Calculated properties

Compound  Functional  Remark  Result
NaErS₂ (0001)/RbErO₂ (0001) heterojunction, fit 2  r2SCAN+rVV10 with HSE06 band edges  4f levels left out  VBM of NaErS₂ relative to RbErO₂ 0.582 eV; CBM of NaErS₂ relative to RbErO₂ -1.37 eV
beryllium telluride (110)/SiGe (110) heterojunction  r2SCAN+rVV10 with HSE06 band edges  -  VBM of BeTe relative to SiGe -0.796 eV; CBM of BeTe relative to SiGe 0.580 eV
gallium phosphide (110)/gallium antimonide (110) heterojunction  r2SCAN+rVV10 with HSE06 band edges  -  VBM of GaP relative to GaSb -0.693 eV; CBM of GaP relative to GaSb 0.905 eV
Ba₂ZnBi₂ (010)/tetragonal hafnium oxide (001) heterojunction  r2SCAN+rVV10 with HSE06 band edges  -  VBM of Ba₂ZnBi₂ relative to HfO₂ 5.03 eV; CBM of Ba₂ZnBi₂ relative to HfO₂ -1.24 eV
Y₃TaO₇ (110)/AgCu₂PS₄ (010) heterojunction  r2SCAN+rVV10 with HSE06 band edges  -  VBM of Y₃TaO₇ relative to AgCu₂PS₄ -2.43 eV; CBM of Y₃TaO₇ relative to AgCu₂PS₄ 0.14 eV
orthorhombic barium titanate (010)/AlInP₂ (112) [zincblende (110)] heterojunction, fit 2  r2SCAN+rVV10 with HSE06 band edges  -  VBM of BaTiO₃ relative to AlInP₂ -3.34 eV; CBM of BaTiO₃ relative to AlInP₂ -2.01 eV
magnesium selenide (100)/V₂MoO₈ (100) heterojunction  r2SCAN+rVV10 with HSE06 band edges  -  VBM of MgSe relative to V₂MoO₈ 1.48 eV; CBM of MgSe relative to V₂MoO₈ 2.07 eV
tin selenide (010) (Cmcm)/strontium hafnate (010) heterojunction  r2SCAN+rVV10 with HSE06 band edges  -  VBM of SnSe relative to SrHfO₃ 2.92 eV; CBM of SnSe relative to SrHfO₃ -2.33 eV
gadolinium gallium garnet (110)/AlInAs₂ (112) [zincblende (110)] heterojunction  r2SCAN+rVV10 with HSE06 band edges  4f levels left out  VBM of Gd₃Ga₅O₁₂ relative to AlInAs₂ -2.41 eV; CBM of Gd₃Ga₅O₁₂ relative to AlInAs₂ 1.39 eV
gallium antimonide (100)/zinc tin arsenide (100) heterojunction, fit 3  r2SCAN+rVV10 with dielectric-dependent hybrid r2SCAN band edges  not checked against measurements  VBM of GaSb relative to ZnSnAs₂ 0.33 eV; CBM of GaSb relative to ZnSnAs₂ 0.27 eV
P21/c XeF4(10-2) on F-43m InP(110)  r2SCAN+rVV10 with HSE06 band edges  -  VBM of XeF₄ relative to InP -0.574 eV; CBM of XeF₄ relative to InP 2.69 eV
titanium dioxide (101) (P4₂/mnm)/barium molybdate (101) heterojunction  r2SCAN+rVV10 with HSE06 band edges  -  VBM of TiO₂ relative to BaMoO₄ 1.37 eV; CBM of TiO₂ relative to BaMoO₄ -0.779 eV
tetragonal hafnium oxide (100)/indium monoselenide (0001) (P-6m2) heterojunction, fit 2  r2SCAN+rVV10 with HSE06 band edges  -  VBM of HfO₂ relative to InSe -1.17 eV; CBM of HfO₂ relative to InSe 4.03 eV
copper(I) bromide (110)/zinc chromite (110) heterojunction, fit 2  r2SCAN+rVV10 with HSE06 band edges  -  VBM of CuBr relative to ZnCr₂O₄ 1.33 eV; CBM of CuBr relative to ZnCr₂O₄ -0.735 eV
I-42d CuInSe2(103) on I-42d AgAlSe2(103), fit 2  r2SCAN+rVV10 with HSE06 band edges  not checked against measurements  VBM of CuInSe₂ relative to AgAlSe₂ 0.70 eV; CBM of CuInSe₂ relative to AgAlSe₂ -0.87 eV
P21/m Zn3Mo2O9(001) on Fd-3m Ge(111)  r2SCAN+rVV10 with HSE06 band edges  -  VBM of Zn₃Mo₂O₉ relative to Ge -3.13 eV; CBM of Zn₃Mo₂O₉ relative to Ge 0.603 eV